Calculated properties

formula  space group  case  lab value  theory  plasma frequency of the Drude term [eV]
La$_4$InAl$_3$  Amm2  wavelength: 633, thickness: 10  -  r²SCAN, from the optical spectrum  2.46
Ba2Zn  I4/mmm  -  -  r²SCAN+rVV10, from the optical spectrum  3.59
Sr$_5$Au$_4$  P2$_1$/c  -  -  r²SCAN, from the optical spectrum  2.52
NeHfCl$_3$  P6$_3$/mmc  -  -  r²SCAN+rVV10, from the optical spectrum  2.61
AgAl$_2$  I4/mmm  wavelength: 4000, thickness: 10  -  PBEsol, from the optical spectrum  9.83
Y2Pd2Pb  P4/mbm  wavelength: 633, thickness: 10  -  PBE, from the optical spectrum  4.15
BaMg$_4$Si$_2$  Cmmm  -  -  r²SCAN+rVV10, from the optical spectrum  4.01
NaZr$_3$AsS$_4$  P3m1  -  -  r²SCAN+rVV10, from the optical spectrum  2.91
YGaO  Cmcm  -  -  r²SCAN+rVV10, from the optical spectrum  4.57
LiNiB  Cmcm  -  -  r²SCAN, from the optical spectrum  4.25
PdGa$_5$  I4/mcm  -  -  r²SCAN, from the optical spectrum  5.16
LiY2Ti2O5S2  Immm  -  -  r²SCAN, from the optical spectrum  1.95
fluorite-type CoSi2  Fm-3m  wavelength: 633, thickness: 10  plasma energy = 5.8 eV (optical)  PBEsol, from the optical spectrum  6.46
ReO$_2$F  Cmmm  -  -  r²SCAN+rVV10, from the optical spectrum  3.47
CaMgIn6  Fm-3m  wavelength: 532, thickness: 10  -  PBEsol, from the optical spectrum  7.53
HfMo$_2$B$_3$  Cmcm  -  -  r²SCAN, from the optical spectrum  4.19
Li4AgH3  R-3m  -  -  r²SCAN, from the optical spectrum  4.40
Pt$_2$BiSb  P-6m2  -  -  r²SCAN, from the optical spectrum  6.83
LiSrHg2  Fm-3m  -  -  r²SCAN, from the optical spectrum  6.19
KTe3  Cmcm  wavelength: 633, thickness: 10  -  PBE, from the optical spectrum  7.12
Nb$_3$Re$_2$  P4/mmm  -  -  r²SCAN, from the optical spectrum  5.35
CaBi$_2$  Cmcm  -  -  r²SCAN, from the optical spectrum  4.98
C15 SrAl$_2$  -  -  -  r²SCAN, from the optical spectrum  5.35
CsPdH$_4$  Cmcm  wavelength: 633, thickness: 10  -  r²SCAN+rVV10, from the optical spectrum  2.58